Calculations on NaMnF3 in Pnma with SCAN yield a volume of the unit cell (20 atoms) of 247.2 Å³.
Calculations on LiGe in Cmcm with DFT-PBEsol yield a cell volume V of 132.4 Å³ and a number of atoms in the cell of 8.
With DFT-r2SCAN, we obtain for Pt4Zn5Ga2 in P2/m a conventional cell volume (Z = 1) of 176.7 Å³.
Calculations on AlBr2I in C2/m with r2SCAN+D3(BJ) yield a volume of the conventional unit cell (16 atoms) of 477.6 Å³.
Calculations on ClMgNiP in I-4m2 with RPBE yield a unit cell volume (Z = 4) of 295.2 Å³.
With PET-OMat-S (machine-learned potential), we obtain for CoFe3Ni6 in P2_1/m a volume of the conventional unit cell (Z = 2) of 221.0 Å³.
Calculations on C2GePb in R3m with rev-vdW-DF2 yield a unit cell volume (hexagonal axes) of 187.6 Å³ and a number of formula units Z of 3.
Calculations on C2Hf2N3Nb3 in Imm2 with DFT-PBE yield a cell volume V (Z = 2) of 228.0 Å³.